Computed values

WIn3 [Fm-3m, cubic] by PET-MAD-S 1.6 (machine-learned potential) (remark: doubtful: the cell and its end members may not have kept one structure) → ΔE_mix vs. Im-3m W and Im-3m In 848.5 meV per atom
pyrochlore-type TcPbO3 by r2SCAN meta-GGA → magnetization M 0.5 μB/atom
VWC [I-4m2] by r2SCAN meta-GGA → calculated electronic band gap 0.0 eV
sulvanite (VCu3S4) by r2SCAN+rVV10 → lowest zone-centre optical mode frequency 92 cm-1, maximum phonon frequency ω_max 459 cm-1